Q: What does r²SCAN give for La21Fe8C12Bi7 [#225] (remark: metallic, and in good metals electrons carry most of the heat)?
A: The bulk over shear modulus is 1.55, the longitudinal sound speed is 3.99 km/s, the transverse sound speed is 2.35 km/s, the mean sound speed is 2.61 km/s, the Debye temperature is 269 K and the minimum lattice thermal conductivity is 0.58 W/(m K).

Q: What does r²SCAN give for LaMnSbO [P4/nmm]?
A: The Curie Weiss temperature is -2070 K.

Task: estimate the GGA-PBEsol result for Cu2CdSiO4 [#12].
Answer: electron effective mass 0.49 electron masses

Q: What does r2SCAN with spin–orbit coupling give for Rb2TcI6 [#225]?
A: The magnetic anisotropy constant is -0.11 MJ/m³ and the magnetic anisotropy energy is -0.25 meV per magnetic atom.

Q: What does r²SCAN give for LaY2Cu6 [#191]?
A: The states at the Fermi level per eV per atom of its element (La 5d) is 1.14, the states at the Fermi level per eV per atom of its element (La 4f) is 0.15, the states at the Fermi level per eV per atom of its element (Y 4d) is 1.03 and the states at the Fermi level per eV per atom of its element (Cu 3d) is 0.079.

Task: estimate the the study of doping limits (r2SCAN, against HSE06's band edges) result for In2O2(CO3) [#55].
Answer: p-type doping limit above the valence-band top 1.53 eV

Q: What does r²SCAN give for SrRhF6 [#2] (at T = 300 K)?
A: The isochoric heat capacity is 2.73 MJ/(m³ K).

Task: estimate the r2SCAN+rVV10 with HSE06 band edges result for an Y3Ge5(001)/BaZrO3(100) Schottky contact (remark: this method failed a lab check: a barrier's change between two metals on one substrate).
Answer: electron barrier 1.31 eV and hole barrier 3.37 eV

Q: What does GGA-PBEsol give for the Pt_Pd (q = 0) defect in ScPtPd2 [#123] (32-atom supercell, elemental reference states)?
A: The formation energy is -0.26 eV.

Task: estimate the HSE result for TiTa3O6 [R-3] (no spin).
Answer: theoretical least direct gap 1.42 eV and density 8.80 g/cm³

Task: estimate the r²SCAN result for Ni3Al9O16 [#1].
Answer: bulk modulus 204 GPa

Q: What does r²SCAN give for full-Heusler Ru2TiSi?
A: The specific heat at 300 K is 0.321 J/(g K).

Task: estimate the r²SCAN result for La6Ni2Al [#71].
Answer: resistivity times mean free path along worst axis 36.3 ×10⁻¹⁶ Ω m²

Task: estimate the r2SCAN shifted to the HSE06 gap result for beta-tantalum oxynitride.
Answer: onset of direct absorption at 1 per μm 3.47 eV, theoretical onset above band gap 0.32 eV, onset of direct absorption at 10 per μm 3.83 eV, direct absorption at 589 nm 0.00 per μm and efficiency of an ideal solar cell 0.5 μm thick by direct absorption 1.3 %

Task: estimate the r²SCAN result for a (1 0 0) slab of BaMgGe [#129] (terminated by a half-occupied layer of BaMgGe, with BaMgGe beneath).
Answer: surface energy 0.91 J/m²

Q: What does r²SCAN give for Ni12GaSi3 [#123]?
A: The formation energy is -0.40 eV per atom.

Q: What does r2SCAN with HSE06 band edges give for the Li_Sr defect in Ba3Sr4O7 [#71] (most favourable growth environment for this defect, position 4i, (x, y, z) = (0, 0, 0.29)) (remark: further charges may be stable)?
A: The formation energy with Fermi level in mid gap is 0.10 eV.

Q: What does r²SCAN give for Si5O(PO4)6 (silicon oxide phosphate) [#148] (at T = 600 K)?
A: The cubic forces at classical thermal displacements percent of harmonic is 16, the four phonon percent of heat carrying phonons scattering is 17 and the tunnelling percent of conductivity is 23.

Task: estimate the r²SCAN result for RuRh4Pt5 [#123].
Answer: bulk modulus 261 GPa

Task: estimate the the study of a defect (r2SCAN, against HSE06's band edges) result for the Se_i defect in beta-NaFeO2-type zinc germanium nitride.
Answer: defect's formation energy in mid-gap, under the growth that favours it 8.61 eV and interstitial's formation energy in mid-gap, from its element 6.91 eV

Task: estimate the r2SCAN with spin–orbit coupling result for n-type conduction in ordered Ca2Ge0.5Si0.5 [#166] (remark: The undoped crystal's own electrons and holes change the coefficient by 10 μV/K or more up to 10¹⁸ per cm³ at 600 K and up to 10¹⁹ at 900 K, and the second set's often at heavier doping and lower temperature too. Those values hang on the gap, and on giving electrons and holes the same relaxation time. r2SCAN usually makes a gap too narrow).
Answer: Seebeck coefficient at 900 K (doping 1e+18 per cm³) -361 μV/K, Seebeck coefficient at 900 K (doping 1e+19 per cm³) -388 μV/K, Seebeck coefficient at 900 K (doping 1e+20 per cm³) -254 μV/K and Seebeck coefficient at 900 K (doping 1e+21 per cm³) -101 μV/K

Q: What does r²SCAN give for a (10-12) slab of DyAgPb [#186] (terminated by a half-occupied layer of Ag, with Pb beneath)?
A: The work function is 3.63 eV.

Q: What does r2SCAN and r2SCAN+rVV10 give for WMo2Te6 [#156]?
A: The electronic permittivity is 14.1, the ionic permittivity is 0.92, the refractive index is 3.76, the birefringence is 1.577, the reflectance below the gap is 0.336 and the electronic polarisability is 46.4 Å³ per formula unit.

Q: What does HSE06+BSE give for La3LuO6 [#156] (remark: doubtful)?
A: The binding energy of the lowest direct exciton is 0.592 eV and the refractive index at 589 nm with excitons is 2.169.